Simulation summary

formula & symmetry & system & method & average isomer shift relative to InSb [mm/s] \\
\hline
tetragonal GaSb3Ti2 & P-4m2 & 121Sb Mössbauer spectroscopy & r²SCAN & 0.33 \\
orthorhombic Sb2SrZn2 & Pnma & 121Sb Mössbauer spectroscopy & r²SCAN+rVV10 & 1.06 \\
tetragonal AuPt4Sb3Sr2 & P-4m2 & 121Sb Mössbauer spectroscopy & r²SCAN & 1.41 \\
monoclinic AsBiSb2Y4 & P2/m & 121Sb Mössbauer spectroscopy & r²SCAN+rVV10 & 1.47 \\
monoclinic Ca3Mg2Sb4 & C2/m & 121Sb Mössbauer spectroscopy & r²SCAN+rVV10 & 0.90 \\
AgSbSe2F6 & C2/c & 121Sb Mössbauer spectrum & r²SCAN & 9.74 \\
orthorhombic FO7Sb3 & Cmmm & 121Sb Mössbauer spectroscopy & r²SCAN & 9.34 \\
monoclinic IO6Sb4 & C2/m & 121Sb Mössbauer spectroscopy & r²SCAN+rVV10 & -2.84 \\